DFT results

When the (110) facet of Cd32SnSe23S8 (Cm) is calculated with r²SCAN, the specific surface energy is 0.32 J/m².

When the (010) facet of La3BiSe6 (Cmc2_1) (Bi termination above 3 Se and 3 La) is calculated with r2SCAN+rVV10, the specific surface energy is 0.70 J/m².

We ran r²SCAN on the (10-10) facet of La7Nb3W4O30 (R3) and found that its specific surface energy is 0.70 J/m².

We ran r²SCAN on the (100) facet of γ-copper(I) iodide (F-43m) and found that its specific surface energy is 0.14 J/m².

When the (010) facet of α-sodium monouranate is calculated with r²SCAN, the specific surface energy is 0.46 J/m².

When the (11-20) facet of 3R-calcium digermanide (5.9 Å thin film) is calculated with GGA-PBEsol, the specific surface energy is 0.95 J/m².

We ran r2SCAN+rVV10 on the (201) surface of Ca2GeS4 (Pnma) and found that its specific surface energy is 0.69 J/m².

We ran r²SCAN on the (001) surface of MgAl2Ta2O9 (Cc) (remark: may be polar) and found that its specific surface energy is 1.54 J/m².

We ran r²SCAN on the (110) facet of Heusler Fe2TiSn and found that its specific surface energy is 1.62 J/m².

We ran r²SCAN on the (211) surface of CuBC4N4 (P-43m) and found that its specific surface energy is 0.39 J/m².

When the (10-1) surface of C2H10F10N2Np2 (C2/c) (ending in F (out of H2F) over F, 2 H (out of H2F) and F) is calculated with r2SCAN+rVV10, the specific surface energy is 0.42 J/m².

When the (112) facet of Au7Hg (I4/mmm) is calculated with r²SCAN (remark: perhaps lowered by a distortion), the specific surface energy is 0.76 J/m².

When the (100) facet of RbCl2 (I4/mmm) (11.2 Å thin film) is calculated with r2SCAN+SOC (remark: doubtful: it includes the strain energy of another functional's geometry), the specific surface energy is 0.26 J/m².

When the (0001) facet of C40 vanadium disilicide (P6_422) is calculated with GGA-PBEsol, the specific surface energy is 2.41 J/m².

We ran r²SCAN on the (010) facet of AlSiCN (Pmn2_1) and found that its specific surface energy is 2.34 J/m².

We ran r2SCAN+U+rVV10 on the (100) surface of Cs3CoBr5 (I4/mcm) (ending in Cs over 2 Br) and found that its specific surface energy is 0.21 J/m².

We ran r²SCAN on the (100) facet of YSc2N3 (Pmmn) (4.9 Å thin film) and found that its specific surface energy is 3.06 J/m².

We ran r²SCAN on the (2-1-19) facet of HfGeBr6 (R3) and found that its specific surface energy is 0.07 J/m².

When the (10-10) facet of Li3Ag2F4 (P3m1) is calculated with r²SCAN, the specific surface energy is 0.53 J/m².

We ran r²SCAN on the (10-10) facet of CaCu5-type SrCu5 and found that its specific surface energy is 1.08 J/m².

We ran r²SCAN on the (110) surface of GdIn3 (Pm-3m) (ending in half a plane of In over GdIn) and found that its specific surface energy is 0.92 J/m².

When the (001) facet of HfNbSn (I4/mmm) is calculated with r²SCAN, the specific surface energy is 1.20 J/m².

When the (001) surface of Ir4As3 (Pnma) is calculated with r²SCAN, the specific surface energy is 1.07 J/m².

We ran BLYP on the (001) surface of HfPdAu2 (Pmmn) (20.0 Å film) (remark: doubtful: it includes the strain energy of another functional's geometry) and found that its specific surface energy is 0.70 J/m².